1. CdHgMgS3 in Cm: DFT (PBEsol) volume of the unit cell 290.5 Å³, number of atoms in the cell 12
2. Al4As4GaSb in I-4m2: DFT (LDA) unit cell volume 468.9 Å³, number of atoms in the cell 20
3. Cd2SeTe in P3m1: DFT (PBEsol) cell volume 124.7 Å³, number of atoms in the cell 4, volume per atom 31.19 Å³
4. NbS4W in Pm: PBE+D3(BJ) unit cell volume (Z = 1) 106.6 Å³
5. rock salt titanium carbide in Fm-3m: AM05 unit-cell volume (Z = 4) 78.88 Å³, volume per atom 9.860 Å³
6. cubic calcium fluoride: DFT (LDA) volume of the unit cell (12 atoms) 154.6 Å³
7. FeMnO6Sc2 in R-3: CHGNet 0.3.0 (machine-learned potential) (remark: not the ground state) unit cell volume (hexagonal axes) 341.2 Å³, number of atoms in the cell 30
8. GaPt8 in I4/mmm: r2SCAN+rVV10 cell volume V (18 atoms) 269.1 Å³
9. AlBN2 in R3m: PET-OMat-S (machine-learned potential) unit cell volume (hexagonal axes, 12 atoms) 100.1 Å³, volume per atom 8.340 Å³
10. KS2Tl in P-6m2: hybrid DFT (HSE06) volume of the conventional unit cell 124.2 Å³, number of formula units Z 1
11. baddeleyite-type scandium oxyfluoride: PET-OMat-S+D3(BJ) (machine-learned potential) volume of the unit cell (12 atoms) 138.6 Å³, volume per atom 11.55 Å³
12. Hf2SbTi in I-4: DFT (r2SCAN) unit cell volume 674.9 Å³, number of formula units Z 8
13. Al3PSb2 in P3m1: HISS+SOC unit cell volume 311.1 Å³, number of atoms in the cell 12
14. Li5CuAs2 in Pmmn: r2SCAN+rVV10 unit-cell volume (Z = 2) 242.4 Å³, volume per atom 15.15 Å³
15. LaSiZn3 in Fmm2: MACE-MPA-0 (machine-learned potential) cell volume V (Z = 4) 384.5 Å³
16. Zn2Sn2As3P in C2: DFT (PBEsol) volume of the conventional unit cell 388.5 Å³, number of formula units Z 2
17. Al2B2W in Imm2: DFT (PBEsol) unit-cell volume (Z = 2) 124.1 Å³
18. Nb2PdS4Se2 in C2/m: r2SCAN+D3(BJ) unit cell volume 362.2 Å³, number of formula units Z 2
19. AuPd2Sc in P4/mmm: hybrid DFT (HSE06) unit-cell volume (Z = 1) 65.04 Å³, volume per atom 16.26 Å³
20. K2ZnGeCl6 in R3: DFT (r2SCAN) (remark: doubtful: two programs disagree under PBEsol) cell volume (hexagonal axes) 954.8 Å³, number of atoms in the cell 30
21. Br2GeI4In2Pb in Cm: HISS volume of the conventional unit cell 797.6 Å³, number of formula units Z 2
22. Ni2TiSiO6 in R3: r2SCAN+U unit-cell volume (hexagonal axes, 30 atoms) 282.0 Å³, volume per atom 9.400 Å³
23. AlHS in P1: HSE06+D3(BJ) cell volume V (Z = 2) 110.2 Å³
24. C2LiMnO6 in P-1: r2SCAN+U conventional cell volume 93.00 Å³, number of formula units Z 1
25. Cs2ZrCl6 in Fm-3m: PET-MAD-S 1.6 (machine-learned potential) unit cell volume 1156 Å³, number of atoms in the cell 36
26. Mg3PuN4 in P2/c: DFT (r2SCAN) conventional cell volume 181.4 Å³, number of atoms in the cell 16
27. Ga4PAs2Sb in Amm2: vdW-DF2 volume of the conventional unit cell 436.4 Å³, number of formula units Z 2
28. GaHfSc2Se6 in C2/m: r2SCAN+rVV10 unit cell volume (Z = 4) 1048 Å³
29. lanthanum orthoantimonate (LaSbO4) in I4_1/a: MACE-MPA-0 (machine-learned potential) cell volume V 352.7 Å³, number of formula units Z 4
30. BiLa5S7Sr in P1: DFT (r2SCAN) unit-cell volume (Z = 1) 359.8 Å³, volume per atom 25.70 Å³
31. CsY10Ni8Bi8Te4 in Pm: r2SCAN+rVV10 volume of the conventional unit cell (Z = 1) 841.6 Å³
32. Li2MgS4Sb in Imma: DFT (r2SCAN) cell volume (Z = 4) 585.3 Å³